DFT results

r2SCAN run on DyCoC (P42/mmc) finished: largest sphere-integrated spin magnetic moment (4f moments omitted) = 1.33 μB, energy difference E_non-AM − E_AM between the most stable non-altermagnetic and altermagnetic orders = -144 meV per magnetic atom
r2SCAN run on SmBCO (Ba2SmCu3O7) finished: largest sphere-integrated spin magnetic moment (4f moments omitted) = 0.42 μB
r2SCAN run on NdMn12 (I-4m2) finished: largest sphere-integrated spin magnetic moment (4f moments omitted) = 3.81 μB, energy difference E_non-AM − E_AM between the most stable non-altermagnetic and altermagnetic orders = -17 meV per magnetic atom